hybrid DFT (HSE06) gives Cr2CSn (space group P63/mmc) (remark: doubtful) an elastic stiffness constant C44 of 68.10 GPa, a Poisson's ratio (Hill) of 0.241, a longitudinal wave speed c_L in a polycrystal of 5.668 km s⁻¹, a transverse wave speed c_T in a polycrystalline solid of 3.309 km s⁻¹ and a θ_D from the mean sound velocity of 450.1 K. PET-MAD-S 1.6 (machine-learned potential) predicts that ZrSn3S6Se2 (space group R-3m) has an elastic stiffness constant C44 of 24.28 GPa, a Poisson's ratio (Hill) of 0.251, a longitudinal wave speed c_L in a polycrystal of 4.134 km s⁻¹, a transverse wave speed c_T in a polycrystalline solid of 2.385 km s⁻¹ and a θ_D from the mean sound velocity of 270.7 K. MACE-MPA-0 (machine-learned potential) gives AuAl6Si2 (space group P-62m) an elastic stiffness constant C44 of 13.76 GPa, a Poisson's ratio (Hill) of 0.410, a longitudinal wave speed c_L in a polycrystal of 4.995 km s⁻¹, a transverse wave speed c_T in a polycrystalline solid of 1.946 km s⁻¹ and a θ_D from the mean sound velocity of 256.3 K. hybrid DFT (HSE06) gives TiAuCuZn (space group F-43m) an elastic stiffness constant C44 of 87.85 GPa and a Poisson's ratio (Hill) of 0.366.